{"formula": "monoclinic FeAgAl2", "sg": "C2/m", "xc": "r2SCAN", "unit cell volume [Å³]": 231.2, "number of atoms in the cell": 16}
{"formula": "cubic MgZrPdAl", "sg": "F-43m", "xc": "OFR2", "unit cell volume [Å³]": 280.7, "number of atoms in the cell": 16, "volume per atom [Å³]": 17.55}
{"formula": "orthorhombic BaCaHgF6", "sg": "Imm2", "xc": "TM", "unit cell volume [Å³]": 281.9, "number of formula units Z": 2}
{"formula": "hexagonal ZrPtSi", "sg": "P-62m", "xc": "r2SCAN", "unit cell volume (Z = 3) [Å³]": 147.8}
{"formula": "InCl2", "sg": "Pnna", "xc": "PBEsol", "unit cell volume [Å³]": 734.2, "number of atoms in the cell": 24}
{"formula": "hexagonal BaAlGaO3Br2", "sg": "P-62c", "xc": "SevenNet-0 (machine-learned potential)", "unit cell volume [Å³]": 327.7, "number of formula units Z": 2}
{"formula": "In3Ga2P3As2", "sg": "Imm2", "xc": "PET-OMAD-S (machine-learned potential)", "unit cell volume [Å³]": 485.1, "number of formula units Z": 2}
{"formula": "L10 AgAu", "xc": "PET-OMat-S (machine-learned potential)", "unit cell volume (Z = 1) [Å³]": 35.60, "volume per atom [Å³]": 17.80}